DFT results

ScAl(BO3)2 (R-3)
functional: r²SCAN
root-mean-square displacement of scandium along the c axis at 298 K: 0.061 Å
u_rms of Sc perpendicular to c at 298 K: 0.065 Å
root-mean-square displacement of aluminum along the c axis at 298 K: 0.062 Å
u_rms of Al perpendicular to c at 298 K: 0.057 Å
root-mean-square displacement of boron along the c axis at 298 K: 0.070 Å
u_rms of B perpendicular to c at 298 K: 0.059 Å

Ca2NiCu3Sb4 (P-4m2)
functional: r²SCAN
principal EFG component V_zz at the Ca site: 0.66 ×10²¹ V/m²
calcium electric field gradient (EFG) asymmetry parameter: 0.60
Ca NQCC (absolute value): 0.652 MHz
highest ν_NQR(Ca): 0.134 MHz
principal EFG component V_zz at the Ni site: 0.49 ×10²¹ V/m²
nickel electric field gradient (EFG) asymmetry parameter: 0.00

tetragonal LaCuAuSn₂ (P4/nmm)
functional: r²SCAN
Re(ε) at 633 nm: -3.1
imaginary part of the relative permittivity at 633 nm: 22

hexagonal TbCo₄B (P6/mmm)
functional: r²SCAN
5d-projected electron count per Tb site in the occupied bands: 2.4
centre of gravity of the occupied Tb 5d states with respect to the Fermi energy: -2.89 eV
3d-projected electron count per Co site in the occupied bands: 7.8
centre of gravity of the occupied Co 3d states with respect to the Fermi energy: -2.47 eV
2p-projected electron count per B site in the occupied bands: 2.7
centre of gravity of the occupied B 2p states with respect to the Fermi energy: -4.19 eV

BaIn (Cmcm)
functional: HSE06 with spin–orbit coupling
intrinsic Seebeck coefficient at 300 K: 3 μV/K
intrinsic Seebeck coefficient at 600 K: -2 μV/K
intrinsic Seebeck coefficient at 900 K: -10 μV/K

cubic Ba₄Mo₃S₇ (Fm3̄m)
functional: HSE06
computed VBM–CBM gap: 1.7 eV

amorphous Si-P-O (cation ratio Si:P = 90:10)
functional: r²SCAN+rVV10
remark: a learned potential made the glass
volumetric mass density: 2.302 g/cm^3
modulus of elasticity in tension: 71.243 GPa
⟨CN_cation⟩: 4.020
average bond length d_avg: 1.613 Å
per-atom formation energy: -2.891 eV atom⁻¹

CsKWF6 (P-31c)
functional: r²SCAN+U
W-projected spin moment magnitude from a calculation with spin-orbit coupling: 0.92 μ_B
total spin magnetic moment with spin-orbit coupling: 1.93 μB per formula unit

monoclinic Cs₂Fe₂Br₇ (Cm)
functional: r²SCAN+U+rVV10 shifted to the HSE06 gap
computed E_onset − E_g: 0.00 eV
lowest photon energy with direct absorption coefficient α_dir ≥ 10 μm⁻¹: 2.12 eV
α_direct at λ = 589 nm: 0.00 per μm
maximum theoretical PV efficiency for a 0.5-micrometer-thick absorber (direct absorption only): 9.5 %

monoclinic Na₂CoV₂O₄F₆·2H₂O (P2₁/c)
functional: HSE06
maximum absolute local magnetic moment on Co (atomic-sphere integration): 2.62 μ_B

monoclinic KCu₃S₂ (C2/m)
functional: r²SCAN
second-order elastic constant C11: 113 GPa
second-order elastic constant C12: 29.2 GPa
second-order elastic constant C13: 28.2 GPa
second-order elastic constant C22: 103 GPa
second-order elastic constant C23: 30.7 GPa
second-order elastic constant C33: 69.7 GPa

tetragonal ScHf₄Zr₄ (I4/mmm)
functional: r²SCAN
mean net atomic charge of Sc from Bader analysis: 1.18 e
mean net atomic charge of Hf from Bader analysis: -0.27 e
mean net atomic charge of Zr from Bader analysis: 0.03 e

orthorhombic CaBi₂O₄ (Imma), free carriers (electrons)
functional: HSE06 with spin–orbit coupling
S at carrier concentration 1e+18 cm⁻³ and T = 900 K: -706 μV/K
S at carrier concentration 1e+19 cm⁻³ and T = 900 K: -508 μV/K
S at carrier concentration 1e+20 cm⁻³ and T = 900 K: -312 μV/K
S at carrier concentration 1e+21 cm⁻³ and T = 900 K: -128 μV/K

tetragonal Zr₃Co₂Au (P4/mmm)
functional: r²SCAN
incompressibility: 136 GPa

crystalline Ru3Pb on amorphous ZrO2
functional: r²SCAN
remark: a learned potential made the glass; this method failed its lab check
effective work function: 4.340 eV

Ca2In2SeS4 (P-3m1)
functional: Boltzmann equation in r²SCAN+rVV10
fractional contribution of intermode tunnelling to κ_ph at T = 300 K from the phonon Boltzmann equation in r2SCAN: 1.99 %
anisotropy factor κ_lat(max)/κ_lat(min) at T = 300 K from the BTE with the r2SCAN meta-GGA: 4.83
r2SCAN BTE phonon thermal conductivity κ_ph in the direction of poorest heat conduction at 300 K: 2.05 W m⁻¹ K⁻¹
mean ratio of phonon line width to phonon frequency at 300 K (DFT-BTE, r2SCAN): 1.41 %
average lattice thermal conductivity at 300 K (r2SCAN+rVV10): 7.28 W m⁻¹ K⁻¹

MgSn2O3 (Pnma), holes
functional: r²SCAN with spin–orbit coupling
S at carrier concentration 1e+18 cm⁻³ and T = 300 K: 500 μV/K
S at carrier concentration 1e+19 cm⁻³ and T = 300 K: 302 μV/K
S at carrier concentration 1e+20 cm⁻³ and T = 300 K: 119 μV/K

tetragonal La₂Sb(001) slab (P4/nmm), 9.0 Å film
functional: r²SCAN
WF: 2.0 eV

tetragonal YPd₂Si₂(001) slab (I4/mmm), half a plane of Si termination above Y
functional: r²SCAN
WF: 4.2 eV

orthorhombic CoPd₂TlH (Pmmm)
functional: r²SCAN
max. atomic moment: 1.70 μ_B
magnetic polarization J: 0.00 T
abs(P(E_F)): 0.00 %
FM stabilisation energy against the most favourable competing order: -79 meV per magnetic atom

Ag3In2GaO6 (C2/m)
functional: PBEsol+D3(BJ)
computed VBM–CBM gap: 0.3 eV

BaSrW2O8 (I-4m2)
functional: r²SCAN
conduction-band effective mass parallel to the ab plane: 1.2 mₑ
electron mass parallel to the c-axis: 1.1 mₑ

tetragonal ordered BeSn₀.₅Ge₀.₅As₂ (I4̄)
functional: r²SCAN
4s-projected electron count per As site in the occupied bands: 1.4
DOS-weighted average of E − E_VBM over occupied As 4s states: -11.13 eV
4p-projected electron count per As site in the occupied bands: 3.5
DOS-weighted average of E − E_VBM over occupied As 4p states: -3.15 eV

tetragonal Ba₂ZrS₂Se₂ (I4/mmm)
functional: PET-OMat-S (machine-learned potential)
V/N: 30 A^3/atom

monoclinic LiPbGdSe₃ (C2/m)
functional: r²SCAN+rVV10
average Bader volume per Li atom: 4.0 Å³
average Bader volume per Pb atom: 25.4 Å³
average Bader volume per Gd atom: 17.2 Å³
average Bader volume per Se atom: 35.1 Å³

SrCa6Mg5 (Cmmm)
functional: r²SCAN
free-carrier plasma energy without interband screening: 3.26 eV
lowest bare plasma energy over all polarisations: 2.96 eV
first (lowest) plasmon energy: 9.24 eV
−Re(ε)/Im(ε) at a wavelength of 633 nm: 1.3
total solar absorptance of an opaque surface: 27 %
visible light transmission (VLT) through a 10 nm film: 49 %

trigonal BaMgVF₆ (P3̄1c)
functional: r²SCAN+U
electron effective mass: 0.56 mₑ

monoclinic C₇H₂NBr₂Cl (P2₁/m)
functional: r²SCAN+rVV10
principal EFG component V_zz at the H site: 2.88 ×10²¹ V/m²
hydrogen electric field gradient (EFG) asymmetry parameter: 0.09
H NQCC (absolute value): 0.199 MHz
highest ν_NQR(H): 0.154 MHz
principal EFG component V_zz at the N site: -7.86 ×10²¹ V/m²
nitrogen electric field gradient (EFG) asymmetry parameter: 0.10

monoclinic Mg₂VO₃ (Cm), double counting: following, kelvin: 600
functional: r²SCAN+DMFT at 600 K
magnetic-ion PDOS normalized to the total DOS at the poorer DMFT gap edge (0 when the gap is absent or determined by a wide band): 91 %

tetragonal YTiRu₂ (P4/mmm)
functional: r²SCAN
ρ × λ (worst axis): 12.1 ×10⁻¹⁶ Ω m²

cubic FeBe₂Si (F4̄3m)
functional: r²SCAN
max. atomic moment: 1.28 μ_B
magnetic polarization J: 0.00 T
abs(P(E_F)): 0.00 %
FM stabilisation energy against the most favourable competing order: -66 meV per magnetic atom

chalcopyrite cadmium silicon arsenide, +2% biaxial strain in the (100) plane
functional: r²SCAN
V/N: 24 A^3/atom